Computed values

TaMo7 [#229] was studied in r2SCAN, where its elastic shear modulus equals 119 GPa and its Young's modulus of elasticity equals 311 GPa.
Au4Ga2Bi3 [#12] was studied in r2SCAN, where its elastic shear modulus equals 15.8 GPa, its Young's modulus of elasticity equals 44.1 GPa, its Poisson ratio (ν) equals 0.39, its theoretical density equals 12.7 g/cm³, its bulk modulus of elasticity equals 67.6 GPa and its universal elastic anisotropy index equals 4.4.
Cd3Cr8GeS16 [#115] was studied in r2SCAN, where its elastic shear modulus equals 24 GPa and its Young's modulus of elasticity equals 65 GPa.
BaLa2Se4 [#63] was studied in r²SCAN+rVV10, where its elastic shear modulus equals 21.5 GPa, its Young's modulus of elasticity equals 56.4 GPa, its Poisson ratio (ν) equals 0.31, its theoretical density equals 5.35 g/cm³, its bulk modulus of elasticity equals 50.4 GPa and its universal elastic anisotropy index equals 0.50.
WMoRh6 [P-6m2] was studied in r2SCAN, where its elastic shear modulus equals 146 GPa, its Young's modulus of elasticity equals 377 GPa, its Poisson ratio (ν) equals 0.29, its theoretical density equals 13.3 g/cm³, its bulk modulus of elasticity equals 304 GPa and its universal elastic anisotropy index equals 0.07.
Within r2SCAN, ScNb3S6 [#182] is found to have an elastic shear modulus of 64.1 GPa, a Young's modulus of elasticity of 157 GPa, a Poisson ratio (ν) of 0.22, a theoretical density of 4.52 g/cm³, a bulk modulus of elasticity of 92.7 GPa and a universal elastic anisotropy index of 0.10.
Rb2Sn2O3 [#166] was studied in r²SCAN+rVV10, where its elastic shear modulus equals 24 GPa and its Young's modulus of elasticity equals 59 GPa.
Within r²SCAN+rVV10, ordered Ba3Sb1.5As0.5 [#14] is found to have an elastic shear modulus of 8.9 GPa, a Young's modulus of elasticity of 23.9 GPa, a Poisson ratio (ν) of 0.34, a theoretical density of 4.60 g/cm³, a bulk modulus of elasticity of 23.9 GPa and a universal elastic anisotropy index of 1.1.
Within r2SCAN, Sr2Ir4GaGe3 [#115] is found to have an elastic shear modulus of 52.4 GPa, a Young's modulus of elasticity of 139 GPa, a Poisson ratio (ν) of 0.33, a theoretical density of 10.9 g/cm³, a bulk modulus of elasticity of 136 GPa and a universal elastic anisotropy index of 0.09.
Within r2SCAN, ordered Ta0.25Nb0.75FeRuAl [#215] is found to have an elastic shear modulus of 139 GPa and a Young's modulus of elasticity of 348 GPa.
Within r2SCAN, Ca3AlAs3 [#62] is found to have an elastic shear modulus of 33 GPa and a Young's modulus of elasticity of 81 GPa.
Ca3Mg7Al2 [#166] was studied in r2SCAN, where its elastic shear modulus equals 19.2 GPa, its Young's modulus of elasticity equals 48.9 GPa, its Poisson ratio (ν) equals 0.27, its theoretical density equals 1.85 g/cm³ and its bulk modulus of elasticity equals 35.7 GPa.
Within r²SCAN+rVV10, C14H26CdN2O12 [#2] is found to have an elastic shear modulus of 7.6 GPa, a Young's modulus of elasticity of 20.1 GPa, a Poisson ratio (ν) of 0.32, a theoretical density of 1.79 g/cm³, a bulk modulus of elasticity of 14.4 GPa and a universal elastic anisotropy index of 11.
CsWCl6 [C2/c] was studied in r²SCAN+U+rVV10, where its elastic shear modulus equals 8.2 GPa, its Young's modulus of elasticity equals 20.7 GPa, its Poisson ratio (ν) equals 0.27, its theoretical density equals 3.95 g/cm³, its bulk modulus of elasticity equals 14.7 GPa and its universal elastic anisotropy index equals 0.33. Measurements on it find a density of 3.82 g/cm³ (single crystal).
MnCoGe [#62] was studied in r2SCAN, where its elastic shear modulus equals 65 GPa and its Young's modulus of elasticity equals 170 GPa.
Within r2SCAN, ordered RhGe0.25Si0.75 [#6] is found to have an elastic shear modulus of 94.1 GPa, a Young's modulus of elasticity of 244 GPa, a Poisson ratio (ν) of 0.30, a theoretical density of 8.43 g/cm³, a bulk modulus of elasticity of 192 GPa and a universal elastic anisotropy index of 0.75.